Calculations on the Pd5MnS (101) surface (P4/mmm, no. 123) (Pd termination above Pd and MnS) with r²SCAN yield a work function of 4.47 eV. Calculations on the (11-20) surface of Ti3Cu4Al2 (P-3m1) with r²SCAN yield a work function of 4.33 eV. Calculations on the Zr2Ge (332) surface (I4/mcm, no. 140) with r²SCAN yield a work function of 3.95 eV. Calculations on the Sn3Ni4Sb (001) surface (Pmm2, no. 25) (Sn termination above 2 Ni and Sb) with r²SCAN yield a work function of 4.43 eV. With r²SCAN, we obtain for the Ti4HfN (11-3) surface (C2/c, no. 15) a work function of 3.44 eV. With rev-vdW-DF2, we obtain for the Cu4Au2Pt3 (100) surface (C2/m, no. 12) (8.0 Å film) a work function of 5.21 eV. With r²SCAN, we obtain for the AlPdNi4P (100) surface (P4/mmm, no. 123) (Ni2Al termination above Ni2PdP) a work function of 4.43 eV. Calculations on the (010) surface of HfZrGe2 (Pmc21) (10.7 Å film) with GGA-PBEsol yield a work function of 3.84 eV. With r²SCAN, we obtain for the (0001) surface of Mg6HfN2 (P-3m1) a work function of 3.93 eV. Calculations on substitutional P on the Sb site in a sheet of GeSbTe3 (1 in 8) with HSE12 yield a work function of 5.11 eV. With r²SCAN, we obtain for the (001) facet of perovskite calcium ferrate(IV) (Pnma, no. 62) (2 O termination above O) a work function of 5.71 eV. With r²SCAN, we obtain for the InAg2 (100) surface (Pnma, no. 62) (11.9 Å film) a work function of 4.30 eV. Calculations on the (11-20) surface of Ti4InC2P (P-6m2) (4.7 Å film) with r2SCAN+SOC yield a work function of 3.96 eV. Calculations on the GaPdSc (201) surface (Pnma, no. 62) with r²SCAN yield a work function of 3.71 eV. Calculations on the Ta5Se2 (001) surface (I4/mmm, no. 139) with rev-vdW-DF2 yield a work function of 4.06 eV. With r²SCAN, we obtain for the (10-10) surface of LuIr3B2 (P6/mmm) (ending in LuIr over B) a work function of 4.91 eV.